First-principles data

MoNbSe4 in Pm, #6 by rev-vdW-DF2 -> cell volume (Z = 1) 125.2 Å³, volume per atom 20.86 Å³
Ir3LuB in Pm-3m, #221 by DFT-r2SCAN -> cell volume 72.35 Å³, number of atoms in the cell 5, volume per atom 14.47 Å³
PbCaSrBaSe4 in P1, #1 by PET-MAD-S 1.6+D3(BJ) (machine-learned potential) -> cell volume (24 atoms) 723.6 Å³
AlGaN2 in Cm, #8 by DFT-PBEsol -> cell volume 174.7 Å³, number of formula units Z 4, volume per atom 10.92 Å³
1T-niobium ditelluride by HSE06+D3(BJ) -> cell volume (Z = 1) 71.82 Å³
BiLaOS2 in P4/nmm, #129 by vdW-DF3-opt2 -> cell volume 227.0 Å³, number of formula units Z 2
Ga3In3Te5Se in Pm, #6 by SevenNet-l3i5 (machine-learned potential) -> cell volume 338.3 Å³, number of atoms in the cell 12
B2 RhMg by DFT-PBE -> cell volume (Z = 1) 30.60 Å³